Computed values

Crystal; Space group; Functional; Remark; Result
Ti3Ta3Pt2; Pmm2; r2SCAN; -; magnetic moment 0.00 μB per formula unit
Rb2TeS4; P21/c, no. 14; r2SCANh; -; total magnetic moment 0.00 μB/formula unit
Ti2PdPb; P4/nmm, no. 129; r2SCAN; the magnetic order is undecided; magnetic moment per formula unit 0.00 μB
Cu3VO4; I-42m, no. 121; r2SCAN+U; -; total spin moment per formula unit 0.00 μB
fct CoPt; -; r2SCAN; -; magnetic moment per formula unit 2.45 μB
MgCu2; Fd-3m, no. 227; r2SCAN; -; magnetic moment 0.00 μB/formula unit
Rb2TiO3; Cmcm, no. 63; r2SCAN+rVV10; -; total spin moment per formula unit 0.00 μB
CsVTe2; C2/c, no. 15; optPBE-vdW; -; magnetic moment per formula unit 2.0 μB